Simulation summary

1. Ti2TaS5 in Cmcm: r2SCAN+rVV10 magnetic moment per formula unit 0.00 μB
2. Ti3ReCu in I4mm: r²SCAN total magnetic moment 0.2 μB/formula unit
3. MnSb2O4 in P4_2/mbc: r²SCAN net moment 0.00 μB/formula unit
4. Zr2Co3Bi2 in P-4m2: r²SCAN net moment per formula unit 2.92 μB
5. Tl2NiBr5 in I4mm: HSE06 magnetic moment 1.00 μB per formula unit
6. VS2 in R3m: LDA total spin moment 0.00 μB/formula unit
7. FeAu5 in C2/m: r²SCAN total spin moment 0.00 μB per formula unit
8. LaHTe in P4/nmm: r2SCAN+rVV10 total magnetic moment 0.00 μB per formula unit
9. RbY2F7 in Cmmm: HSE06 net magnetic moment 0.00 μB per formula unit
10. La2I5Br in Pm: r2SCAN+rVV10 magnetic moment 0.00 μB per formula unit
11. CrMnSTe in P3m1: revPBE (remark: another spin order may be lower) magnetic moment 0.94 μB per formula unit
12. FeCl2 in R-3m: r2SCAN+rVV10 (remark: other calculations of this phase find no net moment) total spin moment 4.00 μB/formula unit
13. Tl3VSe4 in I-43m: r²SCAN net magnetic moment per formula unit 0.00 μB
14. LaYNi2O7 in Imma: r2SCAN+U magnetic moment 0.00 μB/formula unit
15. LiLu4RhSi4 in P2_1/m: r²SCAN total magnetic moment 0.86 μB/formula unit
16. Hf5BeGe3 in P6_3/mcm: r²SCAN net magnetic moment per formula unit 0.00 μB
17. Zr2ZnAl3 in R-3m: r²SCAN net moment per formula unit 0.00 μB
18. (PSCl3)(SCl3)(PCl6) in P3m1: r2SCAN+D4 total magnetic moment 0.00 μB per formula unit
19. Cs2ZnSnTe4 in I-42m: HSE06 magnetic moment 0.00 μB per formula unit
20. LiCuFeF6 in P4_2nm: PBEsol total magnetic moment per formula unit 4.00 μB
21. Hf3CrAl3Ge2 in P-62m: r²SCAN magnetic moment 0.00 μB/formula unit
22. CsPbBr3 in P4/mbm: r2SCAN+rVV10 total spin moment 0.00 μB per formula unit
23. ZrIr in Pm-3m: optB86b-vdW total spin moment 0.00 μB per formula unit
24. Ca2CoNi3P4 in P-4m2: LDA (remark: doubtful: the smearing may have much effect on the result) net moment per formula unit 0.04 μB